Computed values

- HfNiPtIn (F-43m): r2SCAN E_hull 80 meV per atom, cohesion energy 5.44 eV atom⁻¹, DOS at the Fermi level 0.58 per eV per atom, band-structure Sommerfeld coefficient γ_band 5.44 mJ/(mol K²), crystal density 13.69 g/cm^3, formation enthalpy with spin-orbit coupling -0.663 eV atom⁻¹
- ScZr₂Fe (Immm): r2SCAN E_hull 107 meV per atom, cohesion energy 5.00 eV atom⁻¹, DOS at the Fermi level 0.65 per eV per atom, band-structure Sommerfeld coefficient γ_band 6.12 mJ/(mol K²), crystal density 5.91 g/cm^3
- Sc₂Pt₉Au (P4/mmm): r2SCAN E_hull 20 meV per atom, cohesion energy 5.95 eV atom⁻¹, DOS at the Fermi level 0.87 per eV per atom, band-structure Sommerfeld coefficient γ_band 24.7 mJ/(mol K²), crystal density 17.92 g/cm^3, formation enthalpy with spin-orbit coupling -0.710 eV atom⁻¹
- Pt3Si (I4/mcm): r2SCAN E_hull 109 meV per atom, cohesion energy 5.92 eV atom⁻¹, DOS at the Fermi level 0.19 per eV per atom, band-structure Sommerfeld coefficient γ_band 1.84 mJ/(mol K²), crystal density 17.28 g/cm^3, formation enthalpy with spin-orbit coupling -0.463 eV atom⁻¹; vs measured: Pt3Si (phase not stated): density 17.549 g/cm³ (X-ray), formation enthalpy -211 kJ/mol (298 K)
- Ti₄Ni₂P₃ (Amm2): r2SCAN E_hull 15 meV per atom, cohesion energy 5.37 eV atom⁻¹, DOS at the Fermi level 0.55 per eV per atom, band-structure Sommerfeld coefficient γ_band 11.61 mJ/(mol K²), crystal density 5.67 g/cm^3
- Ba₁₀Ge₇O₃ (P6̄m2): r2SCAN E_hull 46 meV per atom, cohesion energy 4.09 eV atom⁻¹, DOS at the Fermi level 0.37 per eV per atom, band-structure Sommerfeld coefficient γ_band 17.4 mJ/(mol K²), crystal density 5.21 g/cm^3
- PdAg₄Au₅ (P4/mmm): r2SCAN E_hull 6 meV per atom, cohesion energy 3.36 eV atom⁻¹, DOS at the Fermi level 0.30 per eV per atom, band-structure Sommerfeld coefficient γ_band 7.0 mJ/(mol K²), crystal density 14.77 g/cm^3, formation enthalpy with spin-orbit coupling -0.091 eV atom⁻¹
- AcPa₉O₂₀ (P1̄): r2SCAN E_hull 0.0 meV per atom, cohesion energy 7.78 eV atom⁻¹, DOS at the Fermi level 0.18 per eV per atom, band-structure Sommerfeld coefficient γ_band 12.9 mJ/(mol K²), crystal density 10.4 g/cm^3, formation enthalpy with spin-orbit coupling -3.865 eV atom⁻¹
- Sr₂AgBi (P4/mmm): r2SCAN+rVV10 E_hull 137 meV per atom, cohesion energy 3.07 eV atom⁻¹, DOS at the Fermi level 0.30 per eV per atom, band-structure Sommerfeld coefficient γ_band 2.84 mJ/(mol K²), crystal density 6.44 g/cm^3, formation enthalpy with spin-orbit coupling -0.660 eV atom⁻¹
- Ba₂AgGe₃ (Fmmm): r2SCAN E_hull 0.0 meV per atom, cohesion energy 3.72 eV atom⁻¹, DOS at the Fermi level 0.17 per eV per atom, band-structure Sommerfeld coefficient γ_band 2.34 mJ/(mol K²), crystal density 5.91 g/cm^3
- CaCu₃Ge (Cmcm): r2SCAN E_hull 105 meV per atom, cohesion energy 3.73 eV atom⁻¹, DOS at the Fermi level 0.43 per eV per atom, band-structure Sommerfeld coefficient γ_band 5.10 mJ/(mol K²), crystal density 6.02 g/cm^3
- Ca₆Au₂N (P2₁/c): r2SCAN E_hull 0.0 meV per atom, cohesion energy 3.42 eV atom⁻¹, DOS at the Fermi level 0.44 per eV per atom, band-structure Sommerfeld coefficient γ_band 9.45 mJ/(mol K²), crystal density 4.37 g/cm^3, formation enthalpy with spin-orbit coupling -0.743 eV atom⁻¹